PET-OMat-S (machine-learned potential) predicts that ZrRhPdCu (Pmmm) has a cell volume (4 atoms) of 61.45 Å³.

r²SCAN gives Mg₃BeAl₄Si₄C₉ (Cmcm) a volume of the unit cell of 882.0 Å³ and a number of atoms in the cell of 84.

r²SCAN predicts that Na₂SnSiS₄ (I4̄2m) has a unit cell volume of 374.7 Å³ and a number of formula units Z of 2.

PBEsol predicts that BeVMn (Ama2) has a conventional cell volume (24 atoms) of 249.7 Å³.

r²SCAN gives Sr₂Ir₂Ge (C2/c) a volume of the unit cell of 458.2 Å³ and a number of atoms in the cell of 20.

r2SCAN0 predicts that MgIn₂HfO₆ (R3̄) has a unit cell volume (hexagonal axes) of 364.5 Å³ and a number of atoms in the cell of 30.

r²SCAN gives perovskite TbTiO₃ a unit-cell volume (20 atoms) of 231.4 Å³ and a volume per atom of 11.57 Å³.

r²SCAN predicts that MoCoP (Pnma) has a cell volume V of 143.4 Å³ and a number of formula units Z of 4.

HSE06 gives Ga₅Al₆SbAs₁₀ (Imm2) a conventional cell volume (44 atoms) of 1031 Å³.

vdW-DF-C09 predicts that strontium hafnate (P4/mbm) has a unit-cell volume of 135.6 Å³, a number of formula units Z of 2 and a volume per atom of 13.56 Å³.

r²SCAN gives MoOs₃Si₂ (P4/mmm) a unit cell volume (6 atoms) of 80.16 Å³.

HSE06 gives CoRuCu₁₀ (Cm) a cell volume (24 atoms) of 293.8 Å³.